Simulation summary

With r2SCAN+rVV10, corrected for spin-orbit coupling, we obtain for half-Heusler NiSnTi a calculated bandgap energy of 0.54 eV. With r²SCAN, we obtain for trigonal Al2O5Ta (P3, #143) a volume per atom of 9.8 Å^3/atom. Calculations on an As antisite on the Si site (As_{Si}) in chalcopyrite As2SiZn with r2SCAN with HSE06 band edges yield a ZPL (h⁺ capture at q = 0) of 1.00 eV, a lattice reorganization energy λ (h⁺ capture, initial q = 0) of 0.13 eV, a ⟨ħω⟩ (h⁺ capture, initial q = 0) of 29 meV, a S (Huang–Rhys, lower bound) for h⁺ capture at q = 0 of 4.6, a classical barrier ΔE_b for non-radiative hole capture in the 0 charge state of 1.41 eV and a PL peak position for radiative hole capture by the 0 charge state of 0.87 eV. Calculations on a Se vacancy defect (Vac_{Se}) in orthorhombic AgScSe3Sr (Pnma, #62) (site 4c at 0.12 0.25 0.87, in the growth that favours it most) with r2SCAN with HSE06 band edges (remark: further charges may be stable) yield an energy of formation for net charge +2 with the electron chemical potential at the VBM of 1.20 eV, an energy of formation for net charge +1 with the electron chemical potential at the VBM of 1.53 eV and an energy of formation for net charge 0 with the electron chemical potential at the VBM of 1.67 eV.